{"compound": "Hg2GeSe4", "space_group": "I-4, no. 82", "method": "HSE06 + SOC", "thermopower S (undoped, a direction, 600 K) [μV/K]": -700, "thermopower S (undoped, a direction, 900 K) [μV/K]": -466, "intrinsic S_cc(600 K) [μV/K]": -684, "intrinsic S_cc(900 K) [μV/K]": -453}
{"compound": "antiperovskite Er3AlC", "method": "r2SCAN + SOC", "remark": "The undoped crystal's own electrons and holes change the coefficient by 10 μV/K or more up to 10²⁰ per cm³ at 300 K, up to 10²¹ at 600 K and up to 10²¹ at 900 K, and the second set's often at heavier doping and lower temperature too. Those values, of which some even have their sign reversed, hang on the overlap, and on giving electrons and holes the same relaxation time. r2SCAN can close a real gap. In the DFT code and without spin-orbit coupling, HSE06 gives these bands no gap", "thermopower S (undoped, T = 300 K) [μV/K]": -34, "thermopower S (undoped, T = 600 K) [μV/K]": -33, "thermopower S (undoped, T = 900 K) [μV/K]": -29}
{"compound": "BiSbTe", "space_group": "Pnma, no. 62", "method": "HSE06 + SOC", "thermopower S (undoped, a direction, 300 K) [μV/K]": -93, "thermopower S (undoped, a direction, 600 K) [μV/K]": -114, "thermopower S (undoped, a direction, 900 K) [μV/K]": -137, "Seebeck coefficient along b at zero doping and T = 300 K [μV/K]": 19, "Seebeck coefficient along b at zero doping and T = 600 K [μV/K]": 23, "Seebeck coefficient along b at zero doping and T = 900 K [μV/K]": 8}
{"compound": "monoclinic GaTe", "space_group": "C2/m", "method": "r2SCAN + SOC", "S (undoped, highest-σ direction, 600 K) [μV/K]": -708, "S (undoped, highest-σ direction, 900 K) [μV/K]": -435, "Seebeck coeff. (intrinsic, 2nd most conductive direction, 600 K) [μV/K]": 310, "Seebeck coeff. (intrinsic, 2nd most conductive direction, 900 K) [μV/K]": 260, "Seebeck coefficient S of the undoped material at 600 K along the principal axis of lowest conductivity [μV/K]": -944, "Seebeck coefficient S of the undoped material at 900 K along the principal axis of lowest conductivity [μV/K]": -690}
{"compound": "Ba4P2O", "space_group": "Cmce", "method": "HSE06 + SOC", "thermopower S (undoped, a direction, 900 K) [μV/K]": -596, "intrinsic S_cc(900 K) [μV/K]": -578}
{"compound": "Mg2HgCdSe4", "space_group": "I-42m, no. 121", "method": "r2SCAN + SOC", "thermopower S (undoped, a direction, 900 K) [μV/K]": -592, "intrinsic S_cc(900 K) [μV/K]": -624}
{"compound": "PrCd3P3", "space_group": "P63/mmc", "method": "HSE", "thermopower S (undoped, a direction, 600 K) [μV/K]": 40, "thermopower S (undoped, a direction, 900 K) [μV/K]": -13}
{"compound": "K2Pt", "space_group": "Fm-3m, no. 225", "method": "r2SCAN + SOC", "remark": "The undoped crystal's own electrons and holes change the coefficient by 10 μV/K or more up to 10¹⁸ per cm³ at 600 K and up to 10²⁰ at 900 K, and the second set's often at heavier doping and lower temperature too. Those values, of which some even have their sign reversed, hang on the gap, and on giving electrons and holes the same relaxation time. HSE06 gives these bands a gap of 1.79 eV; The holes are so heavy that they may hop rather than move in bands, which the calculation assumes", "thermopower S (undoped, T = 900 K) [μV/K]": -647}
{"compound": "CaSnS2F", "space_group": "P4/nmm, no. 129", "method": "r2SCAN + SOC", "remark": "The undoped crystal's own electrons and holes change the coefficient by 10 μV/K or more up to 10²¹ per cm³ at 300 K, up to 10²¹ at 600 K and up to 10²¹ at 900 K, and the second set's often at heavier doping and lower temperature too. Those values, of which some even have their sign reversed, hang on the overlap, and on giving electrons and holes the same relaxation time. r2SCAN can close a real gap", "thermopower S (undoped, a direction, 300 K) [μV/K]": -3, "thermopower S (undoped, a direction, 600 K) [μV/K]": -6, "thermopower S (undoped, a direction, 900 K) [μV/K]": -8, "intrinsic S_cc(300 K) [μV/K]": -2}
{"compound": "ScInSe3", "space_group": "Cmc21, no. 36", "method": "HSE06 + SOC", "thermopower S (undoped, T = 600 K) [μV/K]": -232, "thermopower S (undoped, T = 900 K) [μV/K]": -231}
{"compound": "Ag2InGaSe4", "space_group": "I-4, no. 82", "method": "r2SCAN + SOC", "remark": "The undoped crystal's own electrons and holes change the coefficient by 10 μV/K or more up to 10¹⁸ per cm³ at 600 K and up to 10¹⁹ at 900 K, and the second set's often at heavier doping and lower temperature too. Those values, of which some even have their sign reversed, hang on the gap, and on giving electrons and holes the same relaxation time. r2SCAN usually makes a gap too narrow. HSE06 gives these bands a gap of 1.15 eV", "thermopower S (undoped, a direction, 600 K) [μV/K]": -400, "thermopower S (undoped, a direction, 900 K) [μV/K]": -271, "intrinsic S_cc(600 K) [μV/K]": -384, "intrinsic S_cc(900 K) [μV/K]": -268}
{"compound": "Ta2NiS5", "space_group": "Cmcm, no. 63", "method": "HSE06 + SOC", "thermopower S (undoped, a direction, 300 K) [μV/K]": 76, "thermopower S (undoped, a direction, 900 K) [μV/K]": -28, "Seebeck coefficient along b at zero doping and T = 300 K [μV/K]": -170}
{"compound": "InTeSe3", "space_group": "P21/m, no. 11", "method": "HSE06 + SOC", "thermopower S (undoped, T = 300 K) [μV/K]": 1, "thermopower S (undoped, T = 600 K) [μV/K]": 6, "thermopower S (undoped, T = 900 K) [μV/K]": 13}
{"compound": "BaRh2Si9", "space_group": "C2/c, no. 15", "method": "r2SCAN + SOC", "remark": "The undoped crystal's own electrons and holes change the coefficient by 10 μV/K or more up to 10¹⁹ per cm³ at 300 K, up to 10²⁰ at 600 K and up to 10²⁰ at 900 K, and the second set's often at heavier doping and lower temperature too. Those values hang on the gap, and on giving electrons and holes the same relaxation time. HSE06 gives these bands a gap of 0.33 eV", "thermopower S (undoped, T = 300 K) [μV/K]": 139, "thermopower S (undoped, T = 600 K) [μV/K]": 95, "thermopower S (undoped, T = 900 K) [μV/K]": 63}
{"compound": "Ca3SnH2", "space_group": "Cmcm, no. 63", "method": "HSE06 + SOC", "intrinsic S_cc(300 K) [μV/K]": -834, "intrinsic S_cc(600 K) [μV/K]": -473, "intrinsic S_cc(900 K) [μV/K]": -338}
{"compound": "Ba2Sn", "space_group": "Pnma", "method": "HSE06 + SOC", "intrinsic S_cc(300 K) [μV/K]": -142, "intrinsic S_cc(600 K) [μV/K]": -156, "intrinsic S_cc(900 K) [μV/K]": -193}
{"compound": "Hg2ZnSe3", "space_group": "Cc, no. 9", "method": "HSE06 + SOC", "thermopower S (undoped, T = 300 K) [μV/K]": -662, "thermopower S (undoped, T = 600 K) [μV/K]": -323, "thermopower S (undoped, T = 900 K) [μV/K]": -213}
{"compound": "Ba2Sr2As2O", "space_group": "I4/mmm", "method": "HSE06 + SOC", "thermopower S (undoped, a direction, 600 K) [μV/K]": -134, "thermopower S (undoped, a direction, 900 K) [μV/K]": -167, "intrinsic S_cc(600 K) [μV/K]": -389, "intrinsic S_cc(900 K) [μV/K]": -334}
{"compound": "Y3AlC", "space_group": "Pm-3m, no. 221", "method": "r2SCAN + SOC", "remark": "The undoped crystal's own electrons and holes change the coefficient by 10 μV/K or more up to 10²⁰ per cm³ at 300 K, up to 10²¹ at 600 K and up to 10²¹ at 900 K, and the second set's often at heavier doping and lower temperature too. Those values, of which some even have their sign reversed, hang on the overlap, and on giving electrons and holes the same relaxation time. r2SCAN can close a real gap. HSE06 gives these bands no gap", "thermopower S (undoped, T = 300 K) [μV/K]": -34, "thermopower S (undoped, T = 600 K) [μV/K]": -27, "thermopower S (undoped, T = 900 K) [μV/K]": -22}
{"compound": "Ba2GaSnP", "space_group": "P21/m, no. 11", "method": "r2SCAN + SOC", "remark": "The undoped crystal's own electrons and holes change the coefficient by 10 μV/K or more up to 10¹⁹ per cm³ at 300 K, up to 10²⁰ at 600 K and up to 10²⁰ at 900 K, and the second set's often at heavier doping and lower temperature too. Those values hang on the gap, and on giving electrons and holes the same relaxation time. r2SCAN usually makes a gap too narrow. HSE06 gives these bands a gap of 0.25 eV", "Seebeck coefficient S of the undoped material at 300 K along the principal axis of lowest conductivity [μV/K]": -51, "Seebeck coefficient S of the undoped material at 600 K along the principal axis of lowest conductivity [μV/K]": -97, "Seebeck coefficient S of the undoped material at 900 K along the principal axis of lowest conductivity [μV/K]": -116}
{"compound": "Th2N2Te", "space_group": "I4/mmm, no. 139", "method": "r2SCAN + SOC", "thermopower S (undoped, T = 900 K) [μV/K]": 614}
{"compound": "HgCd2Se3", "space_group": "Cc", "method": "r2SCAN + SOC", "remark": "The undoped crystal's own electrons and holes change the coefficient by 10 μV/K or more up to 10¹⁸ per cm³ at 600 K and up to 10¹⁹ at 900 K, and the second set's often at heavier doping and lower temperature too. Those values, of which some even have their sign reversed, hang on the gap, and on giving electrons and holes the same relaxation time. r2SCAN usually makes a gap too narrow. HSE06 gives these bands a gap of 0.81 eV", "Seebeck coefficient S of the undoped material at 300 K along the principal axis of lowest conductivity [μV/K]": -521, "Seebeck coefficient S of the undoped material at 600 K along the principal axis of lowest conductivity [μV/K]": -255, "Seebeck coefficient S of the undoped material at 900 K along the principal axis of lowest conductivity [μV/K]": -172}
{"compound": "Nb2Ru3Ge2", "space_group": "R3m", "method": "HSE06 + SOC", "thermopower S (undoped, T = 600 K) [μV/K]": -224, "thermopower S (undoped, T = 900 K) [μV/K]": -152}
{"compound": "Ba3MgGe2", "space_group": "Ibam, no. 72", "method": "HSE06 + SOC", "thermopower S (undoped, a direction, 300 K) [μV/K]": -368, "thermopower S (undoped, a direction, 600 K) [μV/K]": -242, "thermopower S (undoped, a direction, 900 K) [μV/K]": -191, "Seebeck coefficient along b at zero doping and T = 300 K [μV/K]": -106, "Seebeck coefficient along b at zero doping and T = 600 K [μV/K]": -117, "Seebeck coefficient along b at zero doping and T = 900 K [μV/K]": -144}